Computed values

## Y7ZrW4N16 in Pm
r2SCAN, quasi-harmonic to first order results
r2SCAN-calculated average linear thermal expansivity at T = 300 K: 5.8 ppm/K
mean linear CTE (300–1000 K, r2SCAN): 6.8 ppm/K
average Grüneisen parameter at 300 K (r2SCAN): 1.14
constant-volume thermal pressure coefficient at 300 K from the r2SCAN functional: 2.39 MPa/K